Fr3RbTe2O8 (P-3m1, trigonal) by DFT (r2SCAN) → V_zz at the Rb nucleus -2.51 ×10²¹ V/m², Rb-site field-gradient asymmetry parameter 0.00, Rb quadrupolar coupling constant C_Q (absolute value) 8.09 MHz, highest ν_NQR(Rb) 4.04 MHz, V_zz at the Te nucleus -3.55 ×10²¹ V/m², Te-site field-gradient asymmetry parameter 0.00
Cs2MoO2S2 (P21/c, monoclinic) by r²SCAN+rVV10 → V_zz at the Mo nucleus -4.52 ×10²¹ V/m², Mo-site field-gradient asymmetry parameter 0.97, Mo quadrupolar coupling constant C_Q (absolute value) 2.41 MHz, highest ν_NQR(Mo) 0.639 MHz
Ni2SiP (Pmmn, orthorhombic) by DFT (r2SCAN) → V_zz at the Ni nucleus -2.96 ×10²¹ V/m², Ni-site field-gradient asymmetry parameter 0.13, Ni quadrupolar coupling constant C_Q (absolute value) 11.6 MHz, highest ν_NQR(Ni) 5.81 MHz, V_zz at the Si nucleus 2.13 ×10²¹ V/m², Si-site field-gradient asymmetry parameter 0.15
K3ScCr2Se6 (C2/m) by DFT (r2SCAN) → V_zz at the Sc nucleus 0.99 ×10²¹ V/m², Sc-site field-gradient asymmetry parameter 0.09, Sc quadrupolar coupling constant C_Q (absolute value) 5.27 MHz, highest ν_NQR(Sc) 1.13 MHz, V_zz at the Cr nucleus 0.122 ×10²¹ V/m², Cr-site field-gradient asymmetry parameter 0.23